{"compound": "RbPuO(AsO4)", "space_group": "C2/c", "method": "r²SCAN+U", "magnetisation [T]": 0.35}
{"compound": "RbCoRhCl6", "space_group": "C2", "method": "r²SCAN+U+rVV10", "magnetisation [T]": 0.14}
{"compound": "LiCrN2", "space_group": "Pna21", "method": "r2SCAN meta-GGA", "magnetisation [T]": 0.27, "spin polarisation at Fermi level [%]": 100}
{"compound": "LiUNpSe4", "space_group": "Imma", "method": "r²SCAN+rVV10", "magnetisation [T]": 0.34, "spin polarisation at Fermi level [%]": 100}
{"compound": "Sc5Si2S2", "space_group": "Cmce", "method": "r2SCAN meta-GGA", "magnetisation [T]": 0.13, "spin polarisation at Fermi level [%]": -12}
{"compound": "Np(SO4)2", "space_group": "C2/m", "method": "r²SCAN+U", "magnetisation [T]": 0.27}
{"compound": "FeCrO2Br2", "space_group": "Pmm2", "method": "r²SCAN+U+rVV10", "magnetisation [T]": 0.33}
{"compound": "BaYbPBr", "space_group": "R3m", "method": "r²SCAN+rVV10", "magnetisation [T]": 0.007, "spin polarisation at Fermi level [%]": -80}
{"compound": "Pu5Ru3", "space_group": "I4/mcm", "method": "r2SCAN meta-GGA", "magnetisation [T]": 1.72, "spin polarisation at Fermi level [%]": 69}
{"compound": "Ba2Cu3O4I2", "space_group": "I4/mmm", "method": "r2SCAN meta-GGA", "magnetisation [T]": 0.043, "spin polarisation at Fermi level [%]": 50}
{"compound": "CoNi9Ge2", "space_group": "P4/mmm", "method": "r2SCAN meta-GGA", "magnetisation [T]": 0.47, "spin polarisation at Fermi level [%]": -67}
{"compound": "CeNi5In", "space_group": "P63/mmc", "method": "r2SCAN meta-GGA", "magnetisation [T]": 0.078, "spin polarisation at Fermi level [%]": -46}